Calculated properties

Compound & Symmetry & Method & Result \\
\hline
Ti3NiRh2GaAl2 & Amm2, orthorhombic & DFT (r2SCAN) & unit cell volume 262.1 Å³; number of atoms in the cell 18 \\
AgSb3 & Pm-3m, cubic & PBE+D3 & cell volume V (4 atoms) 101.6 Å³; volume per atom 25.40 Å³ \\
Ba2Mg5Si3 & P4mm, tetragonal & DFT (r2SCAN) & volume of the conventional unit cell 255.1 Å³; number of formula units Z 1 \\
Hf6InGaN & F-43m, cubic & rMS-RPBEl & cell volume 677.4 Å³; number of formula units Z 4 \\
Pt5ZnSi & P4/mmm, tetragonal & MACE-MPA-0 (machine-learned potential) & unit cell volume 107.9 Å³; number of formula units Z 1 \\
Bi2InO5 & Pnma, orthorhombic & DFT (r2SCAN) & unit cell volume 475.2 Å³; number of formula units Z 4 \\
ordered Hg0.25Zn0.75Te & Cm, monoclinic & hybrid DFT (HSE06) & volume of the unit cell 487.8 Å³; number of atoms in the cell 16 \\
InGa2As3 & C2221 & DFT (PBEsol) & unit cell volume (24 atoms) 585.8 Å³ \\
CaLa2PtO & P4/mmm, tetragonal & DFT (PBEsol) & volume of the conventional unit cell 110.6 Å³; number of formula units Z 1 \\
SrC6H & R3m, rhombohedral & r2SCAN+rVV10 & unit-cell volume (hexagonal axes) 253.4 Å³; number of formula units Z 3 \\
PbAlO(BO3) & Pnma & r2SCAN+rVV10 & unit cell volume (28 atoms) 318.9 Å³; volume per atom 11.39 Å³ \\
CaTa2O6 & P21/c, monoclinic & DFT (PBE) & unit cell volume (18 atoms) 235.3 Å³ \\
Ca4RhSn & C2/c & r2SCAN+rVV10 & conventional cell volume 707.3 Å³; number of formula units Z 4 \\
Fe12ThO20 & F23, cubic & DFT (r2SCAN) & cell volume V (132 atoms) 1909 Å³ \\
AlTaO4 & C2/m, monoclinic & MACE-MPA-0 (machine-learned potential) & cell volume (24 atoms) 292.5 Å³ \\
LiMnSbO4 & P4/nmm, tetragonal & r2SCAN+U & unit cell volume (Z = 2) 163.1 Å³ \\
zinc-blende BeS & F-43m & SevenNet-l3i5+D3(BJ) (machine-learned potential) & unit cell volume (Z = 4) 111.5 Å³ \\
MgTe & P42/mnm & DFT (PBE) & volume of the unit cell (Z = 4) 288.2 Å³ \\
NaBrF2 & P63/mmc, hexagonal & rSCAN & cell volume (Z = 2) 142.0 Å³ \\
PbAg2SiS3Se & P1, triclinic & optPBE-vdW & unit cell volume (8 atoms) 191.5 Å³ \\
HfTiCo2W2 & Imm2, orthorhombic & DFT (r2SCAN) & cell volume 181.6 Å³; number of atoms in the cell 12 \\
Cu2MgGeTe3S & Cm, monoclinic & HSE06+D3 & volume of the unit cell (Z = 2) 396.0 Å³ \\
Ta2W2CN3 & Imm2, orthorhombic & DFT (PBEsol) & volume of the conventional unit cell 166.6 Å³; number of formula units Z 2; volume per atom 10.42 Å³ \\
Ti3N2 & Immm, orthorhombic & DFT (r2SCAN) & cell volume 113.4 Å³; number of atoms in the cell 10; volume per atom 11.34 Å³ \\